{"formula": "Y4SbTe3", "sg": "Pm-3m", "xc": "r2SCAN+rVV10", "optical absorption per unit volume of a small spherical particle in water between 400 and 700 nm [μm²/μm³]": 16, "optical absorption per unit volume of a small spherical particle in water between 700 and 1350 nm [μm²/μm³]": 24}
{"formula": "PdAgZnGa", "sg": "F-43m", "xc": "r2SCAN", "optical absorption per unit volume of a small spherical particle in water between 400 and 700 nm [μm²/μm³]": 29, "optical absorption per unit volume of a small spherical particle in water between 700 and 1350 nm [μm²/μm³]": 1.5}
{"formula": "NiIr2Cu", "sg": "P4mm", "xc": "r2SCAN", "optical absorption per unit volume of a small spherical particle in water between 400 and 700 nm [μm²/μm³]": 10, "optical absorption per unit volume of a small spherical particle in water between 700 and 1350 nm [μm²/μm³]": 2.1}
{"formula": "Ta2Rh5Al", "sg": "Pbam", "xc": "r2SCAN", "optical absorption per unit volume of a small spherical particle in water between 400 and 700 nm [μm²/μm³]": 6.7, "optical absorption per unit volume of a small spherical particle in water between 700 and 1350 nm [μm²/μm³]": 2.9}
{"formula": "Ag2ZnGa", "sg": "Fm-3m", "xc": "r2SCAN", "optical absorption per unit volume of a small spherical particle in water between 400 and 700 nm [μm²/μm³]": 9.2, "optical absorption per unit volume of a small spherical particle in water between 700 and 1350 nm [μm²/μm³]": 3.4}
{"formula": "Ca2Au4Zn3In", "sg": "P-4m2", "xc": "r2SCAN", "optical absorption per unit volume of a small spherical particle in water between 400 and 700 nm [μm²/μm³]": 27, "optical absorption per unit volume of a small spherical particle in water between 700 and 1350 nm [μm²/μm³]": 2.9}
{"formula": "Sc4ZnAl3", "sg": "R-3m", "xc": "r2SCAN", "optical absorption per unit volume of a small spherical particle in water between 400 and 700 nm [μm²/μm³]": 15, "optical absorption per unit volume of a small spherical particle in water between 700 and 1350 nm [μm²/μm³]": 2.8}
{"formula": "SrZn3Al2", "sg": "P6/mmm", "xc": "r2SCAN", "optical absorption per unit volume of a small spherical particle in water between 400 and 700 nm [μm²/μm³]": 11, "optical absorption per unit volume of a small spherical particle in water between 700 and 1350 nm [μm²/μm³]": 3.4}
{"formula": "SrMg6Ge2", "sg": "P4/mmm", "xc": "r2SCAN", "optical absorption per unit volume of a small spherical particle in water between 400 and 700 nm [μm²/μm³]": 12, "optical absorption per unit volume of a small spherical particle in water between 700 and 1350 nm [μm²/μm³]": 4.7}
{"formula": "MgRh2Ga", "sg": "Fm-3m", "xc": "r2SCAN", "optical absorption per unit volume of a small spherical particle in water between 400 and 700 nm [μm²/μm³]": 19, "optical absorption per unit volume of a small spherical particle in water between 700 and 1350 nm [μm²/μm³]": 7.7}
{"formula": "WMoNi2", "sg": "Pm", "xc": "r2SCAN", "optical absorption per unit volume of a small spherical particle in water between 400 and 700 nm [μm²/μm³]": 9.3, "optical absorption per unit volume of a small spherical particle in water between 700 and 1350 nm [μm²/μm³]": 3.7}
{"formula": "La4PtAg2In", "sg": "R-3m", "xc": "r2SCAN", "optical absorption per unit volume of a small spherical particle in water between 400 and 700 nm [μm²/μm³]": 22, "optical absorption per unit volume of a small spherical particle in water between 700 and 1350 nm [μm²/μm³]": 6.5}
{"formula": "Ca2PtGeSi2", "sg": "Fmmm", "xc": "r2SCAN", "optical absorption per unit volume of a small spherical particle in water between 400 and 700 nm [μm²/μm³]": 12, "optical absorption per unit volume of a small spherical particle in water between 700 and 1350 nm [μm²/μm³]": 8.5}
{"formula": "Co4NiPt", "sg": "Pmmm", "xc": "r2SCAN", "optical absorption per unit volume of a small spherical particle in water between 400 and 700 nm [μm²/μm³]": 13, "optical absorption per unit volume of a small spherical particle in water between 700 and 1350 nm [μm²/μm³]": 3.2}
{"formula": "Rb2HgPtBr6", "sg": "Fm-3m", "xc": "r2SCAN+rVV10", "optical absorption per unit volume of a small spherical particle in water between 400 and 700 nm [μm²/μm³]": 37, "optical absorption per unit volume of a small spherical particle in water between 700 and 1350 nm [μm²/μm³]": 14}
{"formula": "Rh5Sb", "sg": "Cmmm", "xc": "r2SCAN", "optical absorption per unit volume of a small spherical particle in water between 400 and 700 nm [μm²/μm³]": 10, "optical absorption per unit volume of a small spherical particle in water between 700 and 1350 nm [μm²/μm³]": 2.6}